DFT results

TiTaCSe2 (P3m1, No. 156); BEEF-vdW; conventional cell volume (Z = 1) 89.04 Å³; volume per atom 17.81 Å³
LaIr3Ni2 (P6/mmm, No. 191); r2SCAN meta-GGA; conventional cell volume 97.48 Å³; number of atoms in the cell 6
Hf15AgSi16 (Cm, No. 8); r2SCAN meta-GGA; conventional cell volume 1087 Å³; number of formula units Z 2; volume per atom 16.98 Å³
ScCoAl (Pnma); r2SCAN meta-GGA; conventional cell volume 192.1 Å³; number of formula units Z 4
KAg2CuO2 (I4/mmm, No. 139); SOGGA; conventional cell volume (12 atoms) 192.0 Å³
YAlIn2N4 (Cmmm, No. 65); PET-OMat-S (machine-learned potential); conventional cell volume 196.2 Å³; number of atoms in the cell 16
Y3Au2Ga (P4/mmm, No. 123); PET-OMat-S (machine-learned potential); conventional cell volume 139.4 Å³; number of atoms in the cell 6
KMnF4·H2O (C2/c, No. 15); r²SCAN+U; conventional cell volume 851.0 Å³; number of formula units Z 8; volume per atom 11.82 Å³